{"formula": "tetragonal Mg5PdSn", "sg": "P4/mmm, no. 123", "xc": "DFT-PBEsol", "cell volume [Å³]": 146.6, "number of atoms in the cell": 7}
{"formula": "hexagonal YAuSn", "sg": "P6_3mc, no. 186", "xc": "DFT-PBEsol", "cell volume (6 atoms) [Å³]": 136.8}
{"formula": "In6N2P3Sb", "sg": "Pm", "xc": "DFT-PBEsol", "cell volume (Z = 1) [Å³]": 273.7}
{"formula": "rhombohedral NiGeO3", "sg": "R3c, no. 161", "xc": "r²SCAN+U", "cell volume (hexagonal axes) [Å³]": 283.5, "number of formula units Z": 6, "volume per atom [Å³]": 9.450}
{"formula": "monoclinic Cs3UBr6", "sg": "P2_1/c, no. 14", "xc": "r²SCAN+U", "cell volume [Å³]": 921.8, "number of formula units Z": 2}
{"formula": "triclinic Ga2NbO5", "sg": "P-1, no. 2", "xc": "DFT-r2SCAN", "cell volume [Å³]": 364.2, "number of atoms in the cell": 32}
{"formula": "Ag2CdSiSSe3", "sg": "Cm", "xc": "DFT-r2SCAN", "cell volume (16 atoms) [Å³]": 396.3}
{"formula": "rhombohedral AlBP2", "sg": "R3m, no. 160", "xc": "r²SCANh", "cell volume (hexagonal axes, 12 atoms) [Å³]": 190.8}
{"formula": "tetragonal rubidium pentafluoroaluminate", "sg": "P4/mmm, no. 123", "xc": "DFT-PBE", "cell volume (Z = 1) [Å³]": 153.2}
{"formula": "PdAu2Zn5", "sg": "I4/mmm", "xc": "DFT-r2SCAN", "cell volume [Å³]": 236.8, "number of formula units Z": 2}
{"formula": "monoclinic Sc4GeO8", "sg": "C2/m, no. 12", "xc": "DFT-PBEsol", "cell volume (Z = 2) [Å³]": 307.8}
{"formula": "rhombohedral PbSn4Se5", "sg": "R-3m, no. 166", "xc": "DFT-PBEsol", "cell volume (hexagonal axes, Z = 3) [Å³]": 801.8}
{"formula": "tetragonal YAu2Al2", "sg": "I4/mmm, no. 139", "xc": "DFT-PBEsol", "cell volume (Z = 2) [Å³]": 193.2}
{"formula": "monoclinic ordered Zr0.5Ti0.5O2", "sg": "C2, no. 5", "xc": "DFT-PBE", "cell volume (24 atoms) [Å³]": 644.5}
{"formula": "hexagonal TiAgZn", "sg": "P-6m2, no. 187", "xc": "DFT-HSE06", "cell volume [Å³]": 48.29, "number of formula units Z": 1}
{"formula": "tetragonal distrontium ruthenate", "sg": "I4_1/acd, no. 142", "xc": "DFT-r2SCAN", "cell volume [Å³]": 768.9, "number of formula units Z": 8}
{"formula": "monoclinic CsAuSe3", "sg": "C2/c, no. 15", "xc": "DFT-HSE06", "cell volume (Z = 4) [Å³]": 699.1}
{"formula": "orthorhombic FeCoPtNi", "sg": "Pmmm, no. 47", "xc": "PET-OMat-S (machine-learned potential)", "cell volume [Å³]": 49.57, "number of formula units Z": 1}
{"formula": "rhombohedral LiCe3Pa3S8", "sg": "R-3m, no. 166", "xc": "DFT-r2SCAN", "cell volume (hexagonal axes, Z = 3) [Å³]": 1071}
{"formula": "rhombohedral Al4B3N6P", "sg": "R3m, no. 160", "xc": "DFT-PBEsol", "cell volume (hexagonal axes) [Å³]": 395.4, "number of atoms in the cell": 42, "volume per atom [Å³]": 9.415}
{"formula": "double perovskite strontium aluminum niobate", "xc": "r²SCANh", "cell volume [Å³]": 468.8, "number of formula units Z": 4}
{"formula": "La2TeS2", "sg": "Pnma", "xc": "HSE06+D3", "cell volume (Z = 4) [Å³]": 526.2}
{"formula": "orthorhombic Cu2GeS2Se", "sg": "Imm2, no. 44", "xc": "r²SCAN+D3(BJ)-ATM", "cell volume [Å³]": 229.0, "number of atoms in the cell": 12}
{"formula": "trigonal ordered Ta0.5Nb0.5S0.5Se1.5", "sg": "P3m1, no. 156", "xc": "HSE06+D3(BJ)", "cell volume [Å³]": 120.1, "number of atoms in the cell": 6}